Crystal	Symmetry	System	Theory	Remark	Result	expt.
ordered Ge0.25Si0.75O2	C2, #5	-	r2SCAN	without LO-TO splitting	highest zone-center phonon 1181 cm⁻¹	-
TlCs2I3	P-3m1, #164	-	HSE06	-	calculated least direct gap 3.98 eV	-
L10 ZnPt	P4/mmm, #123	-	r2SCAN+rVV10	-	magnetic moment 0.00 μB per atom	-
TaUFrO6	P2_1, #4	-	PBEsol	-	density 7.80 g/cm³	-
Mo5Re3	P42/nnm	-	r2SCAN	-	formation energy 0.01 eV per atom	-
Ruddlesden-Popper SnBa2O4	I4/mmm, #139	-	HSE06	-	calculated least direct gap 4.72 eV	-
Mg5TlGa2	I4/mcm	-	PBEsol	-	mean linear thermal expansion at 300 K in the full quasi-harmonic approximation by PBEsol 26.5 10⁻⁶/K; share of the other modes' expansion at 300 K that stiffening modes cancel, by PBEsol 0.0 %; adiabatic warming under pressure at 300 K by PBEsol 11.0 K/GPa	-
LiPd2GaO6	C2/m	-	r2SCAN	-	density 5.61 g/cm³; cohesive energy 4.11 eV/atom	-
ordered ZnTe0.5Se0.5	R3m, #160	-	r2SCAN+rVV10	-	static dielectric constant 10.1	-
HfCaK2Se4	P2/c, #13	-	r2SCAN+rVV10	-	magnetic moment 0.00 μB per atom	-
MoTiGeB2	P3m1, #156	-	r2SCAN	-	calculated band gap 0.00 eV	-
Ni2KTe2	I4/mmm, #139	double counting: fixed, kelvin: 600	PBEsol+DMFT at 600 K with a fixed double counting	-	magnetic ions' share of the states at the poorer edge of the gap by DMFT, taken as 0 if there is no gap or a wide band sets it 0.0 %	-
MgGeP2	I-42d, #122	-	HSE06	-	calculated band gap 2.11 eV	MgGeP2 (sphalerite, F-43m): band gap 2.0 eV
Zn2HgS3	P3m1, #156	-	Stillinger-Weber (force field)	-	elastic constant C44 22.01 GPa; Poisson's ratio (Hill average) 0.357; longitudinal speed of sound in a polycrystal 4.702 km/s; transverse speed of sound in a polycrystal 2.215 km/s; elastic Debye temperature 267.0 K	-
EuRu4B4	P42/nmc	-	PBE	-	shear modulus 85 GPa; Young's modulus 226 GPa	-
MoWNb	I4mm, #107	-	r2SCAN	-	phonon-limited resistivity at 300 K 3.9 μΩ cm	-
Ru2Sr2O7	Fd-3m, #227	-	r2SCAN	-	largest atomic moment 1.39 μB; magnetisation 0.00 T; size of the spin polarisation at Fermi level 0.0 %; lead of parallel spins over the best other order -91 meV per magnetic atom	-
rutile-type RuO2	-	under biaxial strain of +3% in the (001) plane	PBEsol	-	strain normal to the (001) plane -2.456 %	-
CuAu-ordered Ga0.5Al0.5N	-	under biaxial strain of +0.5% in the (001) plane	GW (G0W0 from PBE)	-	calculated band gap 4.27 eV	-
CoNiBe2	F-43m	-	r2SCAN	-	volume 9.4 Å³ per atom	-
RbO2	I4/mmm, #139	-	PBEsol	-	bulk modulus 26 GPa	-
Rh3SBr7	P3m1, #156	-	r2SCAN+rVV10	-	formation energy -0.55 eV per atom	-
InP: the InP(110) surface with 2 O and 4 H added, and 1 P removed, structure 690907	-	-	r2SCAN	-	energy from the start -2.76 eV	-
LuMgPdPt	F-43m	-	r2SCAN, for the best-conducting or the mean polarisation	-	energy of the lowest plasmon for the best-conducting or the mean polarisation 12.31 eV	-